{"compound": "C15 Laves phase BaPd2", "space_group": "Fd-3m", "method": "r2SCAN", "mass per unit volume [g/cm^3]": 9.04, "energy relative to the most stable decomposition products [meV atom⁻¹]": -73, "E_coh per atom [eV atom⁻¹]": 4.06, "electronic DOS g(EF) [per eV per atom]": 0.19}
{"compound": "Cl₂Se₃Tl₂", "space_group": "#5", "method": "r2SCAN+rVV10", "mass per unit volume [g/cm^3]": 5.75, "E_coh per atom [eV atom⁻¹]": 2.87}
{"compound": "BiSe₃Si", "space_group": "#148", "method": "r2SCAN+rVV10", "mass per unit volume [g/cm^3]": 5.74, "energy relative to the most stable decomposition products [meV atom⁻¹]": -29, "E_coh per atom [eV atom⁻¹]": 3.57}
{"compound": "Cu₂O₂Sr", "space_group": "#141", "method": "r2SCAN", "mass per unit volume [g/cm^3]": 5.61, "energy relative to the most stable decomposition products [meV atom⁻¹]": 22, "E_coh per atom [eV atom⁻¹]": 4.58, "measured": "density = 5.54 g/cm³ (single crystal, X-ray density, X-ray diffraction)"}
{"compound": "Li8SnSi", "space_group": "R3m", "method": "r2SCAN", "mass per unit volume [g/cm^3]": 1.99, "energy relative to the most stable decomposition products [meV atom⁻¹]": 38, "E_coh per atom [eV atom⁻¹]": 2.34, "electronic DOS g(EF) [per eV per atom]": 0.18}
{"compound": "TaTiWC3", "space_group": "I4mm", "method": "r2SCAN", "mass per unit volume [g/cm^3]": 11.73, "mean nearest-neighbor separation [Å]": 2.136, "a-axis lattice constant [Å]": 3.102, "cell parameter along the c axis [Å]": 13.21, "⟨d⟩ from the Ti site to its 6 NNs [Å]": 2.195}
{"compound": "CsPt₂Si", "space_group": "#166", "method": "PBE", "mass per unit volume [g/cm^3]": 8.65, "energy relative to the most stable decomposition products [meV atom⁻¹]": 146, "E_coh per atom [eV atom⁻¹]": 4.48, "electronic DOS g(EF) [per eV per atom]": 0.42}
{"compound": "AgF2", "space_group": "Immm", "method": "r2SCAN+rVV10", "mass per unit volume [g/cm^3]": 5.93, "energy relative to the most stable decomposition products [meV atom⁻¹]": 49, "E_coh per atom [eV atom⁻¹]": 2.94, "measured": "AgF2 (orthorhombic, Pbca): density = 5.942 g/cm³"}
{"compound": "NaAsSe2", "space_group": "Pm", "method": "r2SCAN+rVV10", "mass per unit volume [g/cm^3]": 4.29, "energy relative to the most stable decomposition products [meV atom⁻¹]": 21, "E_coh per atom [eV atom⁻¹]": 3.02}
{"compound": "Fe₂O₆Sb", "space_group": "#113", "method": "r2SCAN", "mass per unit volume [g/cm^3]": 5.70, "energy relative to the most stable decomposition products [meV atom⁻¹]": 30, "E_coh per atom [eV atom⁻¹]": 4.73}
{"compound": "As₂Ga₂Sr", "space_group": "#10", "method": "r2SCAN", "mass per unit volume [g/cm^3]": 5.13, "energy relative to the most stable decomposition products [meV atom⁻¹]": -21, "E_coh per atom [eV atom⁻¹]": 3.43, "measured": "density = 5.175 g/cm³ (monoclinic, 200 K, X-ray density)"}
{"compound": "CsLiPt", "space_group": "#129", "method": "PBE", "mass per unit volume [g/cm^3]": 6.60, "energy relative to the most stable decomposition products [meV atom⁻¹]": 230, "E_coh per atom [eV atom⁻¹]": 2.80}
{"compound": "BaI₃Sr", "space_group": "#36", "method": "r2SCAN", "mass per unit volume [g/cm^3]": 4.58, "energy relative to the most stable decomposition products [meV atom⁻¹]": 33, "E_coh per atom [eV atom⁻¹]": 3.33}
{"compound": "EuPSe₃", "space_group": "#14", "method": "PBE", "mass per unit volume [g/cm^3]": 5.21, "energy relative to the most stable decomposition products [meV atom⁻¹]": -56, "E_coh per atom [eV atom⁻¹]": 3.60}
{"compound": "NTaV", "space_group": "#129", "method": "PBEsol", "mass per unit volume [g/cm^3]": 11.99, "mean nearest-neighbor separation [Å]": 2.106, "a-axis lattice constant [Å]": 3.042, "cell parameter along the c axis [Å]": 7.360, "V-site bond distance averaged over the first neighbor shell [Å]": 2.074}
{"compound": "InAuAgSb", "space_group": "P3m1", "method": "PBEsol", "mass per unit volume [g/cm^3]": 10.01, "mean nearest-neighbor separation [Å]": 2.793, "a-axis lattice constant [Å]": 4.323, "cell parameter along the c axis [Å]": 5.547, "⟨d⟩ from the Ag site to its 8 NNs [Å]": 2.858}
{"compound": "Au5In", "space_group": "R32", "method": "r2SCAN", "mass per unit volume [g/cm^3]": 16.84, "energy relative to the most stable decomposition products [meV atom⁻¹]": 0, "E_coh per atom [eV atom⁻¹]": 3.35, "electronic DOS g(EF) [per eV per atom]": 0.29}
{"compound": "tellurite (tellurium dioxide)", "method": "r2SCAN", "mass per unit volume [g/cm^3]": 5.55, "energy relative to the most stable decomposition products [meV atom⁻¹]": -63, "E_coh per atom [eV atom⁻¹]": 3.71, "measured": "density = 5.91 g/cm³ (tellurite); TeO2 (P41212): cohesive energy = 241.8 kcal/mol, or 3.495 eV per atom"}
{"compound": "LaSn2", "space_group": "P6/mmm", "method": "PBE", "mass per unit volume [g/cm^3]": 6.79, "energy relative to the most stable decomposition products [meV atom⁻¹]": 158, "E_coh per atom [eV atom⁻¹]": 4.05, "electronic DOS g(EF) [per eV per atom]": 0.69}
{"compound": "Al₃Ge₃IO₁₂Tl₄", "space_group": "#218", "method": "r2SCAN", "mass per unit volume [g/cm^3]": 5.26, "energy relative to the most stable decomposition products [meV atom⁻¹]": 31, "E_coh per atom [eV atom⁻¹]": 4.88}
{"compound": "NbP", "space_group": "P63/mmc", "system": "no spin", "method": "PBE", "mass per unit volume [g/cm^3]": 6.43, "E_coh per atom [eV atom⁻¹]": 6.21, "electronic DOS g(EF) [per eV per atom]": 0.49, "measured": "NbP (tetragonal, I41md): density = 6.5 g/cm³ (298 K)"}
{"compound": "Br₂F₄IrK₂", "space_group": "#12", "method": "r2SCAN", "mass per unit volume [g/cm^3]": 4.18, "energy relative to the most stable decomposition products [meV atom⁻¹]": 21, "E_coh per atom [eV atom⁻¹]": 3.63}
{"compound": "cubic aluminum antimonide", "system": "+4.5% biaxial strain in the (001) plane", "method": "PBEsol", "mass per unit volume [g/cm^3]": 4.071, "mean nearest-neighbor separation [Å]": 2.706, "smallest first-neighbour distance of aluminum [Å]": 2.706, "longest Al bond length in the first coordination shell [Å]": 2.706, "lattice strain Δd/d0 of the (001) planes [%]": -4.705, "measured": "unstrained AlSb (F-43m): density = 4.28 g/cm³"}
{"compound": "S₄TaTl₃", "space_group": "#161", "method": "r2SCAN", "mass per unit volume [g/cm^3]": 5.98, "energy relative to the most stable decomposition products [meV atom⁻¹]": 6, "E_coh per atom [eV atom⁻¹]": 4.06}
{"compound": "BeH₆MgNa₂", "space_group": "#2", "method": "r2SCAN", "mass per unit volume [g/cm^3]": 1.23, "E_coh per atom [eV atom⁻¹]": 2.43}
{"compound": "Cu₈HP₄", "space_group": "#99", "system": "no spin", "method": "r2SCAN", "mass per unit volume [g/cm^3]": 6.29, "E_coh per atom [eV atom⁻¹]": 3.64, "electronic DOS g(EF) [per eV per atom]": 0.32}
{"compound": "KPS₂Sc₂", "space_group": "#166", "method": "r2SCAN+rVV10", "mass per unit volume [g/cm^3]": 2.88, "E_coh per atom [eV atom⁻¹]": 5.08}
{"compound": "Ba2Pt3", "space_group": "P63/mmc", "method": "r2SCAN+rVV10", "mass per unit volume [g/cm^3]": 11.52, "E_coh per atom [eV atom⁻¹]": 5.31, "electronic DOS g(EF) [per eV per atom]": 0.28}
{"compound": "H₂MnO₄Si", "space_group": "#101", "method": "PBE", "mass per unit volume [g/cm^3]": 2.78, "energy relative to the most stable decomposition products [meV atom⁻¹]": 89, "E_coh per atom [eV atom⁻¹]": 4.89}
{"compound": "cubic silver oxide", "method": "r2SCAN", "mass per unit volume [g/cm^3]": 7.15, "energy relative to the most stable decomposition products [meV atom⁻¹]": -10, "E_coh per atom [eV atom⁻¹]": 3.01, "measured": "density = 7.318 g/cm³ (cuprite type, from cell volume), cohesive energy = 849.32 kJ/mol (298 K)"}
{"compound": "Cs₃F₁₁K₂V₃", "space_group": "#12", "method": "r2SCAN+U", "mass per unit volume [g/cm^3]": 4.00}
{"compound": "Au₂SnY", "space_group": "#225", "system": "no spin", "method": "r2SCAN", "mass per unit volume [g/cm^3]": 11.66, "E_coh per atom [eV atom⁻¹]": 4.26, "electronic DOS g(EF) [per eV per atom]": 0.309}